| Formula | Space group | System | Functional | Remark | Maximum of the electron velocity–field curve [10⁷ cm/s] | Field E at which electron v_d reaches 90% of v_max [kV/cm] | Relative decrease in electron velocity between the peak-velocity field and twice that field [%] | Electron drift velocity at 100 kV/cm [10⁷ cm/s] | Average carrier energy for electrons under a 100 kV/cm applied field [eV] | Average electron velocity over the first 50 nm at 100 kV/cm [10⁷ cm/s] |
|---|---|---|---|---|---|---|---|---|---|---|
| ZnGeAsP | Cc, monoclinic | bands: hse06, direction: fastest, kelvin: 300, field: 100, length: 50, height: 0.225 | ensemble Monte Carlo (on r²SCAN's valleys corrected by HSE06, with an input set by hand) | with an input chosen by hand | 1.311 | 8.6 | 15 | 0.77 | 0.391 | 2.17 |